Computed values

According to PBEsol, cubic AlP has a volume per atom of 20.4 Å³/atom.

According to r2SCAN, Ga₂PtRu (Fm-3m, cubic) has a volume per atom of 14.0 Å³/atom.